Computed values

* Nb2CoPd5 (space group #115): r2SCAN meta-GGA bulk elastic modulus 206 GPa
* Ca6Si2O (space group P21/c): r2SCAN meta-GGA bulk elastic modulus 36 GPa
* PdGeSbO6 (space group C2/c): r2SCAN meta-GGA bulk elastic modulus 175 GPa
* Sr3SnSe4 (space group Pmm2): r²SCAN+rVV10 bulk elastic modulus 45 GPa
* Cu3MgV4O14 (space group #1): r²SCAN+U bulk elastic modulus 74 GPa
* CoIr2S4 (space group #227): r²SCAN+rVV10 bulk elastic modulus 115 GPa
* Y3Mg3PtZn2 (space group #189): r2SCAN meta-GGA bulk elastic modulus 66 GPa
* SrCuMg30O32 (space group #123): r2SCAN meta-GGA bulk elastic modulus 162 GPa
* YSc2Ni2 (space group #36): r2SCAN meta-GGA bulk elastic modulus 83 GPa
* Pd6Au5Al (space group Immm): r2SCAN meta-GGA bulk elastic modulus 165 GPa
* BaMn2Ru4O11 (space group #15): r²SCAN+U bulk elastic modulus 162 GPa
* Zr5Mn4In (space group P4/mmm): r2SCAN meta-GGA bulk elastic modulus 84 GPa